| Crystal | Symmetry | Functional | Number of electrons in occupied 3p states per Cl atom | Cl 3p-band center vs. VBM (occupied states) [eV] |
|---|---|---|---|---|
| rhombohedral InUCl6 | R-3 | r2SCAN+U | 5.2 | -2.36 |